AlGa₃As₂Sb₂ [Cm, no. 8] / r2SCAN meta-GGA / minimum distance between any two atoms: 2.455 Å